DFT results

Task: estimate the rMS-RPBEl result for Sn2In2Te5 [P3m1, No. 156] (P3m1 order with 21% unlike pairs) (remark: doubtful: it includes the strain energy of another functional's geometry).
Answer: energy relative to the P-3m1 order with 29% unlike pairs 0.832 meV/atom

Task: estimate the r²SCAN+rVV10 shifted to the HSE06 gap result for C13H11CoNO6 [P-1].
Answer: refractive index at 589 nm (at 32° from a) 1.54, refractive index at 589 nm (at 14° from b) 1.86 and refractive index at 589 nm (at 36° from c) 1.98

Task: estimate the r²SCAN with HSE06 band edges result for Pr on Y's site in YAl7N8 [Cm] (in the growth that favours it most) (remark: further charges may be stable).
Answer: formation energy with Fermi level at valence band top (charge 0) 1.02 eV

Q: What does r2SCAN meta-GGA give for BeCaSnSiP4 [I-4, No. 82]?
A: The volume is 22.2 Å³/atom.

Q: What does r²SCAN + SOC give for V4CoIr5 [P4/mmm, No. 123]?
A: The spin magnetisation is 0.23 T.

Q: What does r2SCAN meta-GGA give for 2H-BaNiO3 [P63/mmc] (remark: without LO-TO splitting)?
A: The highest zone-center phonon is 648 cm-1.

Q: What does DFT (PBEsol) give for Ga5NPAs3 [P1, No. 1] (P1 order with 45% unlike pairs) (remark: doubtful: it relaxed to a cell whose proportions differ from the given one's by over 8%)?
A: The volume is 19.5 Å³/atom.

Task: estimate the r²SCAN+rVV10 shifted to the HSE06 gap result for C10H14CrN2NaO8 [C2/c, No. 15].
Answer: refractive index at long wavelengths 1.63, electronic permittivity 2.66, refractive index at 589 nm 1.65, birefringence at long wavelengths 0.090, birefringence at 589 nm 0.097 and Abbe number 57

Q: What does revTPSS give for CsLaO2 [R3m, No. 160] (remark: doubtful)?
A: The hole mass (harmonic mean over directions) is 2.877 m_e.

Q: What does r²SCAN+rVV10 give for C10H14Cl2CoN2O2 [P-1, No. 2]?
A: The electrons per atom (filled shells, N 2p) is 3.6, the band centre from the valence band top (filled shells, N 2p) is -5.26 eV, the electrons per atom (filled shells, H 1s) is 0.6, the band centre from the valence band top (filled shells, H 1s) is -6.97 eV, the electrons per atom (filled shells, Co 3d) is 7.2 and the band centre from the valence band top (filled shells, Co 3d) is -1.85 eV.

Q: What does r²SCAN+D3(BJ) give for CaAgSCl [R-3m] (remark: without LO-TO splitting)?
A: The highest zone-center phonon is 306 cm-1.

Q: What does r²SCAN+U on a learned potential's paths give for nickel diffusion via vacancies in nickel(II) orthosilicate [Pnma, No. 62] (ion charge: 2, path: the easiest that leads in all three directions)?
A: The migration barrier in all three directions is 1.84 eV.